Simulation summary

Within revTPSS, Pt4Ag4Ga (C2/m) is found to have a volume of the unit cell (36 atoms) of 584.3 Å³ and a volume per atom of 16.23 Å³.